O$_5$Sr$_2$Y$_2$ in Pbam by DFT (r2SCAN) → net magnetic moment 0.00 μB per formula unit
VSnS2Se2 in P3m1 by DFT (LDA) (remark: another spin order may be lower) → net magnetic moment 1.03 μB per formula unit
Cr$_3$DyMg$_2$S$_8$ in R$\bar{3}$m by DFT (r2SCAN) (remark: 4f moments left out) → net magnetic moment 0.00 μB per formula unit
Cl$_6$CoCrCs in F$\bar{4}$3m by r2SCAN+U → net magnetic moment 6.00 μB per formula unit
Br$_6$Li$_2$Se in P4$_2$/mnm by HSEsol → net magnetic moment 0.00 μB per formula unit
Co$_5$Ge$_3$Pd in Amm2 by SCAN+rVV10 (remark: another spin order may be lower) → net magnetic moment 5.39 μB per formula unit
Nd2NiSb2 in P63mc by r2SCAN+rVV10 (remark: 4f moments left out) → net magnetic moment 0.00 μB per formula unit
manganese arsenide in Pnma by DFT (PBEsol) → net magnetic moment 1.59 μB per formula unit
BaGd$_2$O$_5$Zn in Pnma by DFT (PBE) → net magnetic moment 0.00 μB per formula unit
rocksalt chromium mononitride in Fm$\bar{3}$m by revPBE (remark: not the ground state) → net magnetic moment 2.52 μB per formula unit
Cu$_4$Ga$_2$Pd in R$\bar{3}$m by DFT (PBEsol) → net magnetic moment 0.00 μB per formula unit
Ba$_2$O$_9$SrZr$_3$ in P6$_3$/m by DFT (r2SCAN) → net magnetic moment 0.00 μB per formula unit
Ca2AcPI4 in P3m1 by HSEsol → net magnetic moment 0.00 μB per formula unit
Pd2MnSn in Fm-3m by DFT (r2SCAN) → net magnetic moment 4.38 μB per formula unit
cesium ozonide in C2/m by DFT (r2SCAN) → net magnetic moment 0.00 μB per formula unit
CaVSiO5 in P21/c by r2SCAN+U → net magnetic moment 0.00 μB per formula unit
CoAg2CuIn2 in P3m1 by DFT (r2SCAN) (remark: another spin order may be lower) → net magnetic moment 1.82 μB per formula unit
Au2HfIn in Fm-3m by DFT (PBEsol) → net magnetic moment 0.00 μB per formula unit
CoF$_6$Ni in C2/m by r2SCAN+U → net magnetic moment 0.00 μB per formula unit
GaH$_3$O$_6$W in P6$_3$ by r2SCAN+rVV10 → net magnetic moment 0.00 μB per formula unit
BrClF$_4$Sb$_2$ in Pm by DFT (r2SCAN) → net magnetic moment 0.00 μB per formula unit
O$_{15}$TeZn$_8$ in R3 by r2SCANh → net magnetic moment 0.00 μB per formula unit
K3Tl3As2 in Cmmm by DFT (r2SCAN) → net magnetic moment 0.00 μB per formula unit
NiSnO3 in R-3 by r2SCAN+U → net magnetic moment 0.00 μB per formula unit
TlGe2PH4Cl6 in P21 by r2SCAN+rVV10 → net magnetic moment 0.00 μB per formula unit
Al$_2$CsRbTe$_4$ in C2/c by r2SCAN+rVV10 → net magnetic moment 0.00 μB per formula unit
Ba$_8$Mn$_{13}$O$_{40}$Pt$_3$ in P2/m by r2SCAN+U (remark: the magnetic order is undecided) → net magnetic moment 27.00 μB per formula unit
CO$_2$Ti$_2$ MXene by r2SCAN+rVV10 → net magnetic moment 0.00 μB per formula unit
Au$_2$Ga$_2$Mg in P6$_3$/mmc by DFT (r2SCAN) → net magnetic moment 0.00 μB per formula unit
RbNa2CoO2 in I4/mmm by DFT (r2SCAN) → net magnetic moment 0.00 μB per formula unit
GeLiNbO$_5$ in Pnma by DFT (r2SCAN) → net magnetic moment 0.00 μB per formula unit
Co$_2$La in P6/mmm by DFT (PBEsol) (remark: other calculations of this phase find no net moment) → net magnetic moment 1.31 μB per formula unit